DFT results

Cd6S2SeTe3 [P3m1], +1% uniaxial strain along [0001]; GGA-PBEsol; volume: 30.0 A^3/atom
Mg3IrO6 [P-31c]; r²SCAN; volume: 10.3 A^3/atom
Ba2LaTaO6 [C2/m]; r²SCAN0; volume: 16.0 A^3/atom
Sc2Zr3N4 [P-3m1]; r²SCAN; volume: 13.1 A^3/atom